Computed values

DFT (r2SCAN) gives Mn3Al5 (space group I4/mmm) a total spin moment of 0.00 μB/formula unit.
DFT (r2SCAN) predicts that Y3Mg (space group Pm-3m) has a total spin moment of 2.09 μB/formula unit.
DFT (r2SCAN) gives Mn5Bi (space group P4/nmm) (remark: the magnetic order is undecided) a total spin moment of 0.00 μB/formula unit.
DFT (r2SCAN) predicts that Pt3Ga5 (space group P63/mmc) has a total spin moment of 0.00 μB/formula unit.
DFT (LDA) predicts that Fe2CoNi (space group R3m) (remark: another spin order may be lower) has a total spin moment of 7.28 μB/formula unit.
DFT (r2SCAN) predicts that BaAgScTe3 (space group Cmcm) has a total spin moment of 0.00 μB/formula unit.
PW91 gives K2AgMnF6 (space group Fm-3m) (remark: another spin order may be lower) a total spin moment of 4.0 μB/formula unit.
r2SCAN+rVV10 gives BaCuVSe4 (space group P4/n) a total spin moment of 0.00 μB/formula unit.
DFT (PBEsol) predicts that ReSn2P2 (space group P-6m2) has a total spin moment of 0.00 μB/formula unit.
DFT (r2SCAN) predicts that K2HgTe4 (space group I-42d) has a total spin moment of 0.00 μB/formula unit.
r2SCAN+U predicts that Ac2CoMnO6 (space group P63mc) has a total spin moment of 0.00 μB/formula unit.
DFT (r2SCAN) gives V12Fe5B2 (space group Cmmm) a total spin moment of 1.60 μB/formula unit.
DFT (r2SCAN) gives CrB-type ZrPt a total spin moment of 0.00 μB/formula unit.
HSE06+D3 predicts that NH4IO4 (space group I41/a) has a total spin moment of 0.00 μB/formula unit.
DFT (r2SCAN) gives Li2BiSe2Br (space group P-3m1) a total spin moment of 0.00 μB/formula unit.
DFT (r2SCAN) gives Rh2Au2Hg2Cd3 (space group Cmmm) a total spin moment of 0.00 μB/formula unit.
DFT (r2SCAN) predicts that Au2Ga3Al (space group Pn-3m) has a total spin moment of 0.00 μB/formula unit.
r2SCAN+U predicts that CaLa2Mn3O9 (space group P-3c1) has a total spin moment of 11.00 μB/formula unit.
DFT (r2SCAN) gives Ba6ZnGa3 (space group P21/m) a total spin moment of 0.00 μB/formula unit.
DFT (r2SCAN) predicts that V6C2N (space group P-31m) has a total spin moment of 0.00 μB/formula unit.
r2SCAN+rVV10 predicts that AsTeCl (space group P63mc) has a total spin moment of 0.00 μB/formula unit.
DFT (PBEsol) predicts that Zr3S (space group Cmcm) has a total spin moment of 0.00 μB/formula unit.
r2SCAN+U+rVV10 gives Fe7O8(OH)4 (space group Cm) a total spin moment of 4.00 μB/formula unit.
r2SCAN+rVV10 predicts that YSc2Se3I3 (space group Pmmn) has a total spin moment of 0.00 μB/formula unit.
DFT (PBEsol) predicts that LaSbTi2O6 (space group R3) (remark: doubtful) has a total spin moment of 0.00 μB/formula unit.
DFT (r2SCAN) gives Bi2MgO6 (space group P42/mnm) a total spin moment of 0.00 μB/formula unit.
r2SCAN+rVV10 predicts that Th2GeTe2 (space group R-3m) has a total spin moment of 0.00 μB/formula unit.
DFT (r2SCAN) predicts that MnCo3Ge2 (space group P-3m1) has a total spin moment of 6.19 μB/formula unit.
MVS gives L12 FePt3 (space group Pm-3m) (remark: not the ground state) a total spin moment of 5.07 μB/formula unit.
DFT (r2SCAN) gives Ca11Cu4In9 (space group Cmmm) a total spin moment of 0.00 μB/formula unit.
DFT (r2SCAN) gives K4Ag3O4 (space group I4/mmm) (remark: the magnetic order is undecided) a total spin moment of 0.00 μB/formula unit.
DFT (LDA) gives Hf5Mn4Ru (space group P4/mmm) a total spin moment of 0.27 μB/formula unit.